First-principles data

Crystal & Space group & Case & Functional & Result \\
\hline
trigonal CaI2(0001) on top of cubic MgO(100) & - & - & r2SCAN+rVV10 & work of separation 0.232 J/m²; shortest distance across 3.43 Å; interface dipole 0.00706 eV \\
Sr3Co2RhO9 & C2 & - & r2SCAN+U & mean Bader basin volume (Sr) 15.6 Å³; mean Bader basin volume (Co) 7.3 Å³; mean Bader basin volume (Rh) 9.4 Å³; mean Bader basin volume (O) 12.1 Å³ \\
tetragonal Ag1 Cu1 Ge1 Hg1 Se4 & No. 82 & - & r2SCAN+rVV10 & states at Fermi level with spin-orbit coupling 0.00 per eV per atom \\
orthorhombic barium iron protactinium oxide (Ba4FePaO8) & No. 65 & - & DFT-r2SCAN & volume 17.0 Å³ per atom \\
triclinic C30H40S2 & No. 2 & - & r2SCAN+rVV10 & nearest neighbours (C–H) 1.08 Å; nearest neighbours (C–C) 1.36 Å; nearest neighbours (C–S) 1.72 Å \\
RbO2Cl & Cmcm & +1.8% shear strain between [001] and [100] & DFT-PBEsol & energy relative to the unstrained cell 0.102 meV/atom; shear stress 0.084 GPa \\
orthorhombic silver copper zirconium sulfide (AgCuZrS3) & No. 62 & - & r2SCAN shifted to the HSE06 gap & refractive index at 589 nm (along a) 3.81; refractive index at 589 nm (along b) 3.23; refractive index at 589 nm (along c) 3.12 \\
orthorhombic P1 Si1 Sn1 & No. 63 & - & r2SCAN+rVV10 & absorption of a small sphere in water (400 to 700 nm) 14 μm²/μm³; absorption of a small sphere in water (700 to 1350 nm) 4.2 μm²/μm³ \\